First-principles data

compound & space group & system & method & remark & result & lab value \\
\hline
Al3NiMg2 & P6_3/mmc & V_Al^0 center, pure-element reservoirs, 36-atom supercell & HSE06 hybrid DFT & doubtful: it includes the strain energy of another functional's geometry & energy of formation 0.95 eV & - \\
Zr3HfO8 & P1 & Cl_O center, Wyckoff site 1a, x = 0.34, y = 0.36, z = 0.4 & HSE06 hybrid DFT & - & (1+/0) defect level above the top of the valence band 5.00 eV; (1+/0) defect level below the bottom of the conduction band 0.56 eV & - \\
GeTeSe & P2_1/m & - & r²SCAN+rVV10 & - & average net Bader charge per Ge atom 0.63 e; average net Bader charge per Te atom -0.05 e; average net Bader charge per Se atom -0.58 e & - \\
LiNaGe2Br6 & C2/c & - & HSE06 hybrid DFT & - & theoretical Eg^dir 3.96 eV; theoretical electronic band gap Eg with SOC included 3.90 eV & - \\
In3AuYb3Ge2 & P-62m & (0001)-oriented surface, Yb3Au termination above In3Ge2 & r2SCAN meta-GGA & - & work function Φ 3.43 eV & - \\
Ni2K3SbO6 & C2/m & - & r²SCAN+U & - & m*_DOS (electrons) 0.42 m_0; effective density of states at the conduction band edge at room temperature 6.9e+18 cm^-3; energy of the next same-spin conduction band above the lowest conduction band 0.77 eV; effective mass of holes 7.8 m_0; m*_DOS,h 9.0 m_0; Nv at room temperature 6.7e+20 cm^-3 & - \\
HgMg3 & R32 & - & r2SCAN meta-GGA & - & theoretical Eg 0.00 eV & HgMg3 (hP8 (Na3As), P63/mmc): band gap = 0 eV (a metal, no gap) \\
PdTa2Ti & P4mm & - & r2SCAN meta-GGA & - & electronic DOS at the Fermi energy 0.77 per eV per atom & - \\
AuCo3La3 & P2_1/m & - & r2SCAN meta-GGA & - & cell volume per atom 24.0 Å3/atom & - \\
BaPt2S3 & P41212 & holes & r²SCAN + spin-orbit coupling & The undoped crystal's own electrons and holes change the coefficient by 10 μV/K or more up to 10¹⁸ per cm³ at 900 K, and the second set's often at heavier doping and lower temperature too. Those values hang on the gap, and on giving electrons and holes the same relaxation time. r2SCAN usually makes a gap too narrow & Seebeck coefficient (1e+18 cm⁻³ doping, 300 K) 520 μV K⁻¹; Seebeck coefficient (1e+19 cm⁻³ doping, 300 K) 325 μV K⁻¹; Seebeck coefficient (1e+20 cm⁻³ doping, 300 K) 151 μV K⁻¹; Seebeck coefficient (1e+21 cm⁻³ doping, 300 K) 79 μV K⁻¹ & - \\
RbTaB2O6 & Pmn21 & - & HSE06 hybrid DFT & - & theoretical Eg 5.16 eV & - \\
Ni2NbB2 & Cmc2_1 & - & r2SCAN meta-GGA & - & interband ε2 at 3 eV 14; interband ε2 at 5 eV 11 & - \\
LaSi/InGaAs2(110) Schottky contact & - & - & r²SCAN with HSE06 band edges & this method failed a lab check: a barrier's change between two contacts on one III–V crystal; this method failed a lab check: a barrier's change between two nitrides or other such compounds on Si or Ge & n-type Schottky barrier -0.07 eV; p-type Schottky barrier 0.59 eV & - \\
Y2ZnSe4 & Fd-3m & - & r²SCAN+rVV10 shifted to the HSE06 gap & - & direct optical absorption coefficient α at λ = 589 nm 0.47 per μm; η_max of an ideal 0.5 μm thick solar cell (direct transitions only) 16.2 % & - \\
C24H20N2O12 & P-1 & - & r²SCAN+rVV10 & - & elastic constant C45 -2.9 GPa; elastic constant C46 -5.2 GPa; elastic constant C56 1.9 GPa & - \\
Sr4BaS5 & Immm & hole-type charge carriers & r²SCAN + spin-orbit coupling & - & peak thermoelectric power factor per relaxation time at room temperature 21 ×10¹⁰ W/(m K² s); peak thermoelectric power factor per relaxation time at 600 K 43 ×10¹⁰ W/(m K² s); peak thermoelectric power factor per relaxation time at 900 K 60 ×10¹⁰ W/(m K² s) & - \\